First-principles data

formula & symmetry & system & functional & remark & result \\
\hline
AsTeSe3 & P21/m & - & HSE06 + SOC & - & intrinsic thermopower along the third most conductive direction at 300 K 3 uV/K; intrinsic thermopower along the third most conductive direction at 600 K 3 uV/K; intrinsic thermopower along the third most conductive direction at 900 K 7 uV/K \\
SrAg3Au8 & R3m & - & r²SCAN & - & mean atoms-in-molecules (AIM) basin volume for Sr 17.5 Å3; mean atoms-in-molecules (AIM) basin volume for Ag 19.6 Å3; mean atoms-in-molecules (AIM) basin volume for Au 20.3 Å3 \\
Ba2GeO4 (dibarium germanate) & P21/c & H_i center, in the growth that favours it most & r2SCAN with HSE06 band edges & - & defect formation energy at mid-gap 0.69 eV \\
Sr6MnIn(BO3)6 & P-1 & - & r2SCAN+U and HSE06 & - & electronic part of the relative permittivity (ε_el) 3.12; ionic part of the relative permittivity 6.88; optical refractive index 1.77; birefringence Δn 0.067; reflectance R (hν < E_g) 0.077; electronic polarizability 38.1 Å³ per formula unit \\
Cd3SiO5 (cadmium oxyorthosilicate) & P4/nmm & p-type carriers & HSE06 + SOC & - & (S²σ/τ)_max at T = 300 K 27 ×10¹⁰ W/(m K² s); (S²σ/τ)_max at T = 600 K 59 ×10¹⁰ W/(m K² s); (S²σ/τ)_max at T = 900 K 77 ×10¹⁰ W/(m K² s) \\
Hf2Fe5SiB2 & P4/mbm & - & HSE & - & theoretical VBM–CBM gap 0.0 eV \\
Zr2Ir2In & P4/mbm & - & r²SCAN & - & theoretical electronic band gap E_g with SOC included 0.00 eV \\
Rb2MgCdF6 & Fm-3m & - & r²SCAN & - & formation energy relative to the convex hull 0.0 meV atom⁻¹; E_coh 4.09 eV atom⁻¹; calculated density 4.65 g/cm3 \\
TiIn2 & I41/amd & - & r²SCAN & - & shear modulus of elasticity 46 GPa; tensile modulus 116 GPa \\
ordered Hf0.5Ti0.5O2 & P-1 & mobile electrons & r2SCAN + SOC & The electrons are so heavy that they may hop rather than move in bands, which the calculation assumes & Seebeck coefficient at 300 K and a carrier concentration of 1e+18 cm⁻³ -778 uV/K; Seebeck coefficient at 300 K and a carrier concentration of 1e+19 cm⁻³ -579 uV/K; Seebeck coefficient at 300 K and a carrier concentration of 1e+20 cm⁻³ -382 uV/K; Seebeck coefficient at 300 K and a carrier concentration of 1e+21 cm⁻³ -192 uV/K \\
Ba2PdLi & R3m & - & GGA-PBEsol & - & lowest optical phonon frequency at Γ (imaginary shown as negative) 46.17 cm⁻¹ \\
Sr2Ta2O7 (strontium pyrotantalate) & Cmc21 & mobile electrons & HSE06 + SOC & - & Seebeck coefficient at 900 K and a carrier concentration of 1e+18 cm⁻³ -649 uV/K; Seebeck coefficient at 900 K and a carrier concentration of 1e+19 cm⁻³ -451 uV/K; Seebeck coefficient at 900 K and a carrier concentration of 1e+20 cm⁻³ -258 uV/K; Seebeck coefficient at 900 K and a carrier concentration of 1e+21 cm⁻³ -110 uV/K \\
In2GaAlAs4 & I-4 & - & r2SCAN+rVV10 & - & formation energy from the elements -0.4 eV atom⁻¹ \\
Sc3Ir2Ga & P4/mmm & - & r²SCAN & - & lightness in the CIE L*a*b* color space 77; a* 2; colour coordinate b* 10; chroma C* 10 \\
I4/mcm CoSn2(110) on Fm-3m TiN(100) & - & - & r2SCAN+rVV10 & - & work of separation 0.936 J m-2; shortest interatomic distance across the interface 2.97 Å; interfacial contact potential 1.62 eV \\
CoGaAl & Pnma & - & r²SCAN & - & average interband ε₂ between 800 and 2500 nm 27 \\
GaAl4P4As & R3m & on the lattice of GaAl4P4Sb & r²SCAN & - & theoretical direct band gap 2.019 eV \\
FeAsO4 (iron(III) arsenate) & P3121 & - & r2SCAN+U & - & splitting between the top valence band and the next same-spin band 0.01 eV \\
CoPtGe & P21/m & - & r²SCAN & - & V/N 14 Å^3/atom \\
cubic SrO (100) on hexagonal GaS (0001) & - & - & r2SCAN+rVV10 with HSE06 band edges & - & ΔE_v (film relative to the substrate) 0.87 eV; ΔE_c (film relative to the substrate) 3.37 eV \\
Mg2Rh3Ir3B4 & Pm & - & r²SCAN & - & single-crystal elastic constant C11 294 GPa; single-crystal elastic constant C12 110 GPa; single-crystal elastic constant C13 169 GPa; single-crystal elastic constant C22 519 GPa; single-crystal elastic constant C23 136 GPa \\
BaBPO5 (barium borophosphate) & P3221 & Vac_Ba center & r2SCAN with HSE06 band edges & - & ZPL of the conduction-band-to-defect transition (initial charge state -1) 5.46 eV; relaxation energy E_rel (electron capture, initial charge -1) 1.40 eV; avg. phonon energy (e⁻ capture at q = -1) 82 meV; lower bound on the Huang–Rhys factor S for electron capture in charge state -1 17.0; classical NMP barrier (e⁻ capture, initial charge state -1) 2.94 eV; emission maximum assuming radiative electron capture by a center of charge -1 4.06 eV \\
RbTcCl6 & R-3m & - & r2SCAN+rVV10 & - & site-resolved magnetic moment (Tc) 1.50 Bohr magnetons \\
HfCo4Ag & F-43m & - & r²SCAN & - & V/N 13 Å^3/atom \\